DFT-HSE06 predicts that Rb4Li2BiSb [#38] has a mean distance from Sb to its 2 nearest neighbours of 2.683 Å.